First-principles data

Compound	Space group	Theory	Result
MnSr4O5	R3m	r2SCAN+U	D_calc 4.85 g cm⁻³
Au2S	Pn-3m	DFT-HSE06	calculated bandgap energy 2.89 eV
Cr2ZrH4	I41/a	DFT-r2SCAN	total magnetic moment per atom 0.00 μB per atom
BaLi2P2	I4/mmm	r2SCAN+rVV10	ΔEf -1.01 eV atom⁻¹